DFT results

We ran DFT (r2SCAN) on Co1 Ga1 Y3 in C2/m, #12 and found that its EFG Vzz (Co) is -3.46 ×10²¹ V/m², its η of the EFG at Co is 0.46, its magnitude of CQ(Co) is 35.2 MHz, its highest Co NQR frequency is 7.36 MHz, its EFG Vzz (Ga) is -3.03 ×10²¹ V/m² and its η of the EFG at Ga is 0.28.
When Cu2 Ge1 V1 in I4/mmm, #139 is calculated with DFT (LDA), the density of electronic states g(E) within roughly 0.2 eV on either side of the Fermi level is 0.816 states/eV per atom and the Fermi velocity averaged over the Fermi surface is 3.362 10⁵ m/s.
We ran DFT (r2SCAN) on Ir3 Ni2 Rh1 in C2/c, #15 and found that its plasma frequency is 4.25 eV, its RMS Fermi velocity is 2.89 ×10⁵ m/s, its electrical resistivity times electron MFP is 8.83 ×10⁻¹⁶ Ω m², its min. plasma freq. is 3.30 eV, its maximum plasma frequency is 5.27 eV and its figure of merit ρλ along the optimal transport axis is 5.98 ×10⁻¹⁶ Ω m².
When Cr1 Ga1 S3 in C2/c, #15 (for T = 600 K) is calculated with DFT (r2SCAN), the frequency at which the normalised accumulated lattice thermal conductivity for 100 nm crystallites reaches 50% is 56 cm-1 and the frequency at which the normalised accumulated lattice thermal conductivity for 100 nm crystallites reaches 90% is 158 cm-1.
When the (001) P1 S2 Sc1 Se2 surface in P-1, #2 (terminated by S over Se) is calculated with r²SCAN+rVV10, the cleavage energy is 15.4 meV/Å² and the mean in-plane tensile surface stress is 0.0 N/m.
We ran r²SCAN+rVV10 on C23H15NO in P-1 and found that its N 2p electron count per atom (filled states) is 3.4 and its band center ε_2p − E_VBM of occupied N states is -3.54 eV.
We ran r²SCAN+U on Fe5 Li4 O16 Sb3 in Cm, #8 and found that its Fe 3d electron count per atom (filled states) is 5.9, its band center ε_3d − E_VBM of occupied Fe states is -5.58 eV, its Sb 5s electron count per atom (filled states) is 0.7, its band center ε_5s − E_VBM of occupied Sb states is -9.76 eV, its Sb 5p electron count per atom (filled states) is 1.1 and its band center ε_5p − E_VBM of occupied Sb states is -6.54 eV.
We ran DFT (r2SCAN) on a-Ca54Ti21Zr18Ni7 (remark: a learned potential made the glass; the alloy has partly unmixed) and found that its harmonic heat capacity at 100 K is 0.348 J g⁻¹ K⁻¹, its harmonic heat capacity at 150 K is 0.410 J g⁻¹ K⁻¹, its harmonic heat capacity at 200 K is 0.437 J g⁻¹ K⁻¹, its harmonic heat capacity at 250 K is 0.451 J g⁻¹ K⁻¹, its harmonic heat capacity at 300 K is 0.459 J g⁻¹ K⁻¹ and its harmonic heat capacity at 400 K is 0.467 J g⁻¹ K⁻¹.